Simulation summary

When Ta₄Pt₅Pd (space group #123) (+1.5% uniaxial deformation along [100]) is calculated with PBEsol (remark: doubtful), the energy relative to the unstrained cell is 3.538 meV/atom. We ran CHGNet 0.3.0+D3(BJ) (machine-learned potential) on K₂PdHg₂Cl₈ (space group #12) ((100)-plane biaxial strain: -1.5%) (remark: doubtful: it relaxed to a cell whose proportions differ from the given one's by over 8%) and found that its energy relative to the unstrained cell is 1.206 meV/atom and its mean in-plane stress, positive in tension is -0.510 GPa. When Fe₅Co₂Ni (space group #139) ((001)-plane biaxial strain: -1%) is calculated with PET-OMat-S (machine-learned potential), the energy relative to the unstrained cell is 1.099 meV/atom and the mean in-plane stress, positive in tension is -1.497 GPa. We ran PET-OMAD-S (machine-learned potential) on RuPt (space group #123) (strained +6.75% in shear between [100] and [001]) and found that its energy relative to the unstrained cell is 40.12 meV/atom and its shear stress is 13.54 GPa.